Calculated properties

According to HSE06, CoV2O6·2H2O in #62 has a calculated least direct gap of 3.24 eV.